First-principles data

We ran r2SCAN on orthorhombic dicalcium stannide (space group Pnma) and found that its mean onsite force constant of the calcium atoms is 56 N/m and its mean onsite force constant of the tin atoms is 72 N/m.
We ran r2SCAN+rVV10 on Cd2Sn2SbAs3 (space group C2) and found that its mean onsite force constant of the cadmium atoms is 85 N/m, its mean onsite force constant of the tin atoms is 154 N/m, its mean onsite force constant of the antimony atoms is 135 N/m and its mean onsite force constant of the arsenic atoms is 139 N/m.
When LaAlSi2 (space group P-3m1) is calculated with r2SCAN, the mean onsite force constant of the lanthanum atoms is 106 N/m, the mean onsite force constant of the aluminum atoms is 115 N/m and the mean onsite force constant of the silicon atoms is 128 N/m.
We ran r2SCAN on hexagonal BaCuP (space group P6̄m2) and found that its mean onsite force constant of the barium atoms is 71 N/m, its mean onsite force constant of the copper atoms is 66 N/m and its mean onsite force constant of the phosphorus atoms is 97 N/m.
We ran r2SCAN+rVV10 on rhombohedral Ba₃InLaS₆ (space group R3̄c) and found that its mean onsite force constant of the barium atoms is 68 N/m, its mean onsite force constant of the lanthanum atoms is 136 N/m, its mean onsite force constant of the indium atoms is 121 N/m and its mean onsite force constant of the sulfur atoms is 85 N/m.
We ran r2SCAN on cubic tricopper silicide (space group Pm3̄m) and found that its mean onsite force constant of the copper atoms is 110 N/m and its mean onsite force constant of the silicon atoms is 110 N/m.
We ran r2SCAN on tetragonal Egyptian blue (space group P4/ncc) and found that its mean onsite force constant of the calcium atoms is 115 N/m, its mean onsite force constant of the copper atoms is 249 N/m, its mean onsite force constant of the silicon atoms is 768 N/m and its mean onsite force constant of the oxygen atoms is 369 N/m.
We ran r2SCAN on tetragonal ordered Ba₀.₈Sr₀.₂F₂ (space group I4/m) and found that its mean onsite force constant of the barium atoms is 119 N/m, its mean onsite force constant of the strontium atoms is 108 N/m and its mean onsite force constant of the fluorine atoms is 59 N/m.